First-principles data

r2SCAN+U+rVV10 gives Mn(H2PO4)2·4H2O in P-1 a K/μ of 2.55, a longitudinal sound velocity v<sub>L</sub> of 4.78 km/s, a shear sound velocity of 2.42 km/s, a Debye sound velocity v<sub>D</sub> of 2.72 km/s, a T<sub>D</sub> of 391 K and a minimum lattice thermal conductivity of 1.3 W/mK.
PBEsol gives RhIr<sub>2</sub>Al<sub>3</sub> intermetallic in P4/mmm a bulk elastic modulus of 236 GPa.
r2SCAN+DMFT at 600 K with a fixed double counting predicts that Na2CaLaV4O10F2 in Pm (double counting: fixed, bands: r2scan, kelvin: 600) has a magnetic-ion contribution to the states at the poorer edge of the DMFT gap (0 if there is no gap or a wide band sets it) of 0.00 %.
r2SCAN gives FeSi4P4 in P1 (at 600 K) a cubic-to-harmonic force ratio in percent at classical thermal displacements of 18, a 100 × τ<sub>4ph</sub>⁻¹/τ<sub>total</sub>⁻¹ for heat-carrying modes of 6 and a 100 × κ<sub>C</sub>/(κ<sub>P</sub> + κ<sub>C</sub>) of 1.